{"compound": "WMoTe4", "space_group": "Pmn2_1", "method": "r²SCAN+D3(BJ)", "unit cell volume [Å³]": 311.4, "number of formula units Z": 2}
{"compound": "YZn13", "space_group": "Fm-3c", "method": "DFT-r2SCAN", "conventional cell volume (Z = 8) [Å³]": 1709}
{"compound": "In3BP3Sb", "space_group": "Amm2", "method": "DFT-PBEsol", "unit-cell volume (Z = 2) [Å³]": 373.4, "volume per atom [Å³]": 23.34}
{"compound": "γ′-Fe4N", "space_group": "Pm-3m", "method": "DFT-PBE", "unit cell volume [Å³]": 54.45, "number of formula units Z": 1}
{"compound": "CdAsP", "space_group": "I2_12_12_1", "method": "HSEsol", "unit cell volume [Å³]": 276.0, "number of atoms in the cell": 12}
{"compound": "Al3AsSb2", "space_group": "I-4m2", "method": "PET-OMat-S+D3(BJ) (machine-learned potential)", "volume of the unit cell [Å³]": 322.8, "number of atoms in the cell": 12, "volume per atom [Å³]": 26.90}
{"compound": "CaY7", "space_group": "Fm-3m", "method": "DFT-r2SCAN", "unit cell volume (Z = 4) [Å³]": 1111}
{"compound": "VFe2Al", "space_group": "Fm-3m", "method": "SevenNet-l3i5 (machine-learned potential)", "conventional cell volume [Å³]": 186.0, "number of atoms in the cell": 16}
{"compound": "SiSn", "space_group": "Cm", "method": "DFT-PBE", "cell volume V [Å³]": 329.9, "number of formula units Z": 6}
{"compound": "Sr2SnO2Se2", "space_group": "C2/m", "method": "SevenNet-l3i5 (machine-learned potential)", "unit cell volume (14 atoms) [Å³]": 311.6}
{"compound": "CaLaZnIn", "space_group": "Imm2", "method": "DFT-PBEsol", "unit cell volume (Z = 2) [Å³]": 214.5}
{"compound": "Ru3Al2Si", "space_group": "P4/mmm", "method": "DFT-PBEsol", "cell volume (6 atoms) [Å³]": 76.97, "volume per atom [Å³]": 12.83}